When RuNbGe (space group Pnma, No. 62) is calculated with DFT-r2SCAN, the electrons per atom (filled shells, Ge 4p) is 2.8 and the band centre from the Fermi level (filled shells, Ge 4p) is -3.98 eV.
When SrSc₂Se₄O₁₂ (space group P1̄, No. 2) is calculated with DFT-r2SCAN, the electrons per atom (filled shells, Sc 3d) is 1.2, the band centre from the valence band top (filled shells, Sc 3d) is -3.17 eV, the electrons per atom (filled shells, Se 4p) is 2.1, the band centre from the valence band top (filled shells, Se 4p) is -4.77 eV, the electrons per atom (filled shells, O 2p) is 4.9 and the band centre from the valence band top (filled shells, O 2p) is -2.57 eV.
We ran DFT-r2SCAN on Ni6Cu5Sn (space group Cmmm) and found that its electrons per atom (filled shells, Ni 3d) is 9.0, its band centre from the Fermi level (filled shells, Ni 3d) is -1.50 eV, its electrons per atom (filled shells, Cu 3d) is 9.7, its band centre from the Fermi level (filled shells, Cu 3d) is -2.90 eV, its electrons per atom (filled shells, Sn 5s) is 1.4 and its band centre from the Fermi level (filled shells, Sn 5s) is -8.65 eV.
We ran r2SCAN+rVV10 on Np₂KRb₃Se₆ (space group C2/m, No. 12) and found that its electrons per atom (filled shells, Rb 4p) is 6.0, its band centre from the valence band top (filled shells, Rb 4p) is -10.67 eV, its electrons per atom (filled shells, K 3p) is 6.0, its band centre from the valence band top (filled shells, K 3p) is -12.75 eV, its electrons per atom (filled shells, Np 6d) is 2.3 and its electrons per atom (filled shells, Np 5f) is 3.9.
We ran r2SCAN+rVV10 on La₆Ge₂AsS₃ (space group C2/m, No. 12) and found that its electrons per atom (filled shells, La 5d) is 1.9, its electrons per atom (filled shells, La 4f) is 0.2, its band centre from the Fermi level (filled shells, La 4f) is -1.95 eV, its electrons per atom (filled shells, Ge 4s) is 1.3, its band centre from the Fermi level (filled shells, Ge 4s) is -7.43 eV and its electrons per atom (filled shells, Ge 4p) is 3.0.
When VNbMnO₆ (space group Cm, No. 8) is calculated with r2SCAN+U, the electrons per atom (filled shells, O 2p) is 4.9 and the band centre from the valence band top (filled shells, O 2p) is -3.64 eV.
When Sn₃In₂Sr₃ (space group Cmcm, No. 63) is calculated with DFT-r2SCAN, the electrons per atom (filled shells, Sn 5p) is 3.3 and the band centre from the Fermi level (filled shells, Sn 5p) is -2.25 eV.
When CaPdAuSi2 (space group I-4m2) is calculated with DFT-r2SCAN, the electrons per atom (filled shells, Pd 4d) is 9.4, the band centre from the Fermi level (filled shells, Pd 4d) is -3.61 eV, the electrons per atom (filled shells, Au 5d) is 9.6, the band centre from the Fermi level (filled shells, Au 5d) is -5.70 eV, the electrons per atom (filled shells, Si 3p) is 3.2 and the band centre from the Fermi level (filled shells, Si 3p) is -3.61 eV.
When Ru₃Ta (space group R3̄m, No. 166) is calculated with DFT-r2SCAN, the electrons per atom (filled shells, Ta 5d) is 3.8, the band centre from the Fermi level (filled shells, Ta 5d) is -2.86 eV, the electrons per atom (filled shells, Ru 4d) is 7.2 and the band centre from the Fermi level (filled shells, Ru 4d) is -2.70 eV.
We ran DFT-r2SCAN on Zn₃Nb₄Ti₂C₃ (space group C2/c, No. 15) and found that its electrons per atom (filled shells, C 2p) is 3.2 and its band centre from the Fermi level (filled shells, C 2p) is -4.15 eV.
When Mg8IrSn2 (space group Immm) is calculated with DFT-r2SCAN, the electrons per atom (filled shells, Ir 5d) is 8.8, the band centre from the Fermi level (filled shells, Ir 5d) is -2.42 eV, the electrons per atom (filled shells, Sn 5s) is 1.8, the band centre from the Fermi level (filled shells, Sn 5s) is -7.72 eV, the electrons per atom (filled shells, Sn 5p) is 4.4 and the band centre from the Fermi level (filled shells, Sn 5p) is -2.79 eV.
When ThNAt (space group P4/nmm, No. 129) is calculated with r2SCAN+rVV10, the electrons per atom (filled shells, At 6p) is 5.2 and the band centre from the valence band top (filled shells, At 6p) is -1.79 eV.
We ran DFT-r2SCAN on InNi₄La (space group Cmmm, No. 65) and found that its electrons per atom (filled shells, In 5s) is 1.2, its band centre from the Fermi level (filled shells, In 5s) is -6.57 eV, its electrons per atom (filled shells, In 5p) is 2.4 and its band centre from the Fermi level (filled shells, In 5p) is -3.22 eV.
We ran r2SCAN+rVV10 on CdCaBaP₂ (space group Cmc2₁, No. 36) and found that its electrons per atom (filled shells, Ba 5p) is 6.0, its band centre from the valence band top (filled shells, Ba 5p) is -13.19 eV, its electrons per atom (filled shells, Cd 4d) is 10, its band centre from the valence band top (filled shells, Cd 4d) is -8.57 eV, its electrons per atom (filled shells, P 3p) is 4.8 and its band centre from the valence band top (filled shells, P 3p) is -1.68 eV.
We ran r2SCAN+rVV10 on GaK₆As₃ (space group P2₁/m, No. 11) and found that its electrons per atom (filled shells, K 3p) is 6.0, its band centre from the valence band top (filled shells, K 3p) is -14.97 eV, its electrons per atom (filled shells, Ga 4s) is 1.1, its band centre from the valence band top (filled shells, Ga 4s) is -6.56 eV, its electrons per atom (filled shells, Ga 4p) is 2.1 and its electrons per atom (filled shells, As 4s) is 1.7.
We ran DFT-r2SCAN on Al₃CuLa₂ (space group Fmmm, No. 69) and found that its electrons per atom (filled shells, Al 3p) is 2.3 and its band centre from the Fermi level (filled shells, Al 3p) is -1.87 eV.
When Sc5Mg2Cu2In (space group P4/mbm) is calculated with DFT-r2SCAN, the electrons per atom (filled shells, Sc 3d) is 1.9, the band centre from the Fermi level (filled shells, Sc 3d) is -1.39 eV, the electrons per atom (filled shells, Cu 3d) is 9.6, the band centre from the Fermi level (filled shells, Cu 3d) is -3.79 eV, the electrons per atom (filled shells, In 5s) is 1.3 and the band centre from the Fermi level (filled shells, In 5s) is -5.79 eV.
When EuGa2Se2S2 (space group Cccm) is calculated with r2SCAN+rVV10, the electrons per atom (filled shells, Se 4p) is 4.5, the band centre from the valence band top (filled shells, Se 4p) is -4.08 eV, the electrons per atom (filled shells, S 3p) is 4.6 and the band centre from the valence band top (filled shells, S 3p) is -4.34 eV.
We ran DFT-r2SCAN on Al₃Ir₂La (space group C2/m, No. 12) and found that its electrons per atom (filled shells, Al 3p) is 2.1 and its band centre from the Fermi level (filled shells, Al 3p) is -3.71 eV.
We ran r2SCAN+rVV10 on ZnMg₅Cl₁₂ (space group C2/m, No. 12) and found that its electrons per atom (filled shells, Zn 3d) is 10, its band centre from the valence band top (filled shells, Zn 3d) is -4.72 eV, its electrons per atom (filled shells, Cl 3p) is 5.7 and its band centre from the valence band top (filled shells, Cl 3p) is -1.52 eV.
When FeBiSbO₆ (space group P3̄, No. 147) is calculated with r2SCAN+U, the electrons per atom (filled shells, Sb 5s) is 0.7, the band centre from the valence band top (filled shells, Sb 5s) is -8.12 eV, the electrons per atom (filled shells, Sb 5p) is 1.0, the band centre from the valence band top (filled shells, Sb 5p) is -4.90 eV, the electrons per atom (filled shells, O 2p) is 5.0 and the band centre from the valence band top (filled shells, O 2p) is -2.88 eV.
We ran DFT-r2SCAN on Zn₉Pd₂Sr₃ (space group Immm, No. 71) and found that its electrons per atom (filled shells, Pd 4d) is 9.6, its band centre from the Fermi level (filled shells, Pd 4d) is -3.01 eV, its electrons per atom (filled shells, Zn 3d) is 10 and its band centre from the Fermi level (filled shells, Zn 3d) is -7.40 eV.
When Sn₂Mg₂Sr (space group P2₁/m, No. 11) is calculated with DFT-r2SCAN, the electrons per atom (filled shells, Sn 5s) is 1.7, the band centre from the Fermi level (filled shells, Sn 5s) is -7.41 eV, the electrons per atom (filled shells, Sn 5p) is 4.0 and the band centre from the Fermi level (filled shells, Sn 5p) is -2.23 eV.
When MnWNb₁₄ (space group P4/mmm, No. 123) is calculated with DFT-r2SCAN, the electrons per atom (filled shells, Nb 4d) is 4.3, the band centre from the Fermi level (filled shells, Nb 4d) is -1.76 eV, the electrons per atom (filled shells, W 5d) is 4.9, the band centre from the Fermi level (filled shells, W 5d) is -2.00 eV, the electrons per atom (filled shells, Mn 3d) is 5.5 and the band centre from the Fermi level (filled shells, Mn 3d) is -2.80 eV.
When C8H24N6NiO4 (space group P-1) is calculated with r2SCAN+rVV10, the electrons per atom (filled shells, N 2p) is 3.4, the band centre from the valence band top (filled shells, N 2p) is -6.56 eV, the electrons per atom (filled shells, H 1s) is 0.6, the band centre from the valence band top (filled shells, H 1s) is -6.43 eV, the electrons per atom (filled shells, Ni 3d) is 8.3 and the band centre from the valence band top (filled shells, Ni 3d) is -2.05 eV.
We ran r2SCAN+U on Co₃Cu₃Te₂O₁₂ (space group I2₁3, No. 199) and found that its electrons per atom (filled shells, Cu 3d) is 9.2, its band centre from the valence band top (filled shells, Cu 3d) is -3.61 eV, its electrons per atom (filled shells, Co 3d) is 7.2, its band centre from the valence band top (filled shells, Co 3d) is -2.67 eV, its electrons per atom (filled shells, Te 5s) is 0.7 and its band centre from the valence band top (filled shells, Te 5s) is -10.44 eV.
We ran r2SCAN+U on SnMnCaO₄ (space group Imma, No. 74) and found that its electrons per atom (filled shells, Mn 3d) is 5.2, its band centre from the valence band top (filled shells, Mn 3d) is -2.70 eV, its electrons per atom (filled shells, Sn 5s) is 0.7, its band centre from the valence band top (filled shells, Sn 5s) is -7.66 eV, its electrons per atom (filled shells, Sn 5p) is 0.9 and its band centre from the valence band top (filled shells, Sn 5p) is -5.32 eV.
When La2CuGa10 (space group I4/mmm) is calculated with DFT-r2SCAN, the electrons per atom (filled shells, Ga 4s) is 1.0, the band centre from the Fermi level (filled shells, Ga 4s) is -7.02 eV, the electrons per atom (filled shells, Ga 4p) is 2.1 and the band centre from the Fermi level (filled shells, Ga 4p) is -3.86 eV.
We ran DFT-r2SCAN on GaZn₆Au₅ (space group Cmmm, No. 65) and found that its electrons per atom (filled shells, Au 5d) is 9.8, its band centre from the Fermi level (filled shells, Au 5d) is -5.27 eV, its electrons per atom (filled shells, Zn 3d) is 10, its band centre from the Fermi level (filled shells, Zn 3d) is -8.02 eV, its electrons per atom (filled shells, Ga 4s) is 1.7 and its band centre from the Fermi level (filled shells, Ga 4s) is -6.42 eV.
We ran DFT-r2SCAN on Sc₂TlKS₄ (space group P6̄m2, No. 187) and found that its electrons per atom (filled shells, S 3p) is 4.9 and its band centre from the valence band top (filled shells, S 3p) is -2.26 eV.
We ran r2SCAN+U on VNaK₂OF₅ (space group I4mm, No. 107) and found that its electrons per atom (filled shells, K 3p) is 6.0, its band centre from the valence band top (filled shells, K 3p) is -12.44 eV, its electrons per atom (filled shells, V 3d) is 2.9, its band centre from the valence band top (filled shells, V 3d) is -3.50 eV, its electrons per atom (filled shells, O 2p) is 4.7 and its band centre from the valence band top (filled shells, O 2p) is -3.09 eV.
When InZnMg₂ (space group Pmmm, No. 47) is calculated with DFT-r2SCAN, the electrons per atom (filled shells, Zn 3d) is 10, the band centre from the Fermi level (filled shells, Zn 3d) is -7.51 eV, the electrons per atom (filled shells, In 5s) is 1.5, the band centre from the Fermi level (filled shells, In 5s) is -5.65 eV, the electrons per atom (filled shells, In 5p) is 3.2 and the band centre from the Fermi level (filled shells, In 5p) is -3.06 eV.